Simulation summary

1. yttrium rhodium antimonide YRhSb [Pnma]: r²SCAN average interband ε₂ between 800 and 2500 nm 16
2. hafnium aluminum germanide Hf4AlGe7 [I-4m2]: r²SCAN density of states at the Fermi level with spin-orbit coupling 0.20 per eV per atom
3. barium strontium beryllium chloride BaSrBe2Cl8 [R-3]: r2SCAN+rVV10 atomic volume 24.2 A^3/atom
4. barium iron iridium arsenide BaFeIrAs2 [I-4m2]: r²SCAN worst-axis ρ0λ 32.0 ×10⁻¹⁶ Ω m²
5. Pd-Ag compound PdAg5 [Immm]: r²SCAN Im ε_inter at ħω = 3 eV 5.7, Im ε_inter at ħω = 5 eV 3.2
6. cubic LaRu2(111) covered by α-Co2Si(001): r2SCAN+rVV10 interfacial work of separation 2.99 J/m^2, shortest interatomic distance across the interface 2.41 Å, ΔΦ (Co2Si relative to LaRu2) 1.94 eV
7. C3H11IN2 [P21/c]: r2SCAN+rVV10 DOS effective mass md* of the conduction band 4.4 m0, conduction band effective density of states Nc at 300 K 2.3e+20 cm⁻³, E_CB2 − E_CB1 0.00 eV, effective mass (holes) 4.1 m0, density-of-states mass md* for holes 10 m0, effective valence band density of states (300 K) 7.9e+20 cm⁻³
8. Hf-Nb-Mn compound HfNbMn2 [P4/mmm]: GGA-PBEsol net spin moment 0.09 Bohr magnetons per atom